Cl$_{11}$La$_6$Pt (space group C2/m, #12) by r²SCAN+rVV10 shifted to the HSE06 gap => n(589 nm) at 23° from c 1.87, refractive index n at 27° from [100] (λ = 589 nm) 1.90, real part of the refractive index for E ∥ b at 589 nm 2.67
Br$_8$Cs$_3$LiMg$_2$ (space group P$\bar{3}$m1, #164) by r²SCAN+rVV10 shifted to the HSE06 gap => n$_{⊥c}$ (λ = 589 nm) 1.72, n$_c$(589 nm) 1.74
Bi$_4$MnS$_7$ (space group C2/m, #12) by r²SCAN+rVV10 shifted to the HSE06 gap => n(589 nm) at 33° from c 3.73, refractive index n at 18° from [100] (λ = 589 nm) 4.18, real part of the refractive index for E ∥ b at 589 nm 4.33
H$_2$InO$_6$Pu (space group P$\bar{1}$, #2) by r²SCAN shifted to the HSE06 gap => index of refraction at 57° to the b-axis for a wavelength of 589 nm 1.91, refractive index n at 22° from [100] (λ = 589 nm) 2.30, n(589 nm) at 55° from c 2.34
LiMn$_2$O$_{10}$P$_3$ (space group P2$_1$/m, #11) by r²SCAN+U shifted to the HSE06 gap => refractive index n at 17° from [100] (λ = 589 nm) 1.65, n(589 nm) at 25° from c 1.66, real part of the refractive index for E ∥ b at 589 nm 1.67
Cs$_2$TiO$_3$ (cesium metatitanate) (space group Cmcm, #63) by r²SCAN shifted to the HSE06 gap => n$_a$(589 nm) 1.82, real part of the refractive index for E ∥ b at 589 nm 1.77, n$_c$(589 nm) 1.73
P$_4$S$_6$ (tetraphosphorus hexasulfide) (space group P2$_1$/m, #11) by r²SCAN+rVV10 shifted to the HSE06 gap => n(589 nm) at 22° from c 2.35, refractive index n at 22° from [100] (λ = 589 nm) 2.66, real part of the refractive index for E ∥ b at 589 nm 2.77
Li2Sc2Pd2PbSn (space group P-4m2) by r²SCAN shifted to the HSE06 gap + spin-orbit coupling => n$_{⊥c}$ (λ = 589 nm) 4.58, n$_c$(589 nm) 4.55
RbUCl4 (space group C2/c) by r²SCAN+U shifted to the HSE06 gap => n$_c$(589 nm) 0.82, n(589 nm) for E ⊥ bc 1.79, real part of the refractive index for E ∥ b at 589 nm 1.81
PdCl4 (space group C2/c) by r²SCAN+rVV10 shifted to the HSE06 gap => refractive index n at 20° from [100] (λ = 589 nm) 3.39, real part of the refractive index for E ∥ b at 589 nm 3.61, n(589 nm) at 14° from c 4.14
Al$_2$BiGaS$_6$ (space group C2/c, #15) by r²SCAN shifted to the HSE06 gap + spin-orbit coupling => refractive index n at 12° from [100] (λ = 589 nm) 2.57, real part of the refractive index for E ∥ b at 589 nm 2.66, n(589 nm) at 10° from c 2.86
Ba$_5$Gd$_8$O$_{21}$Zn$_4$ (space group I4/m, #87) by r²SCAN shifted to the HSE06 gap => n$_{⊥c}$ (λ = 589 nm) 2.06, n$_c$(589 nm) 2.04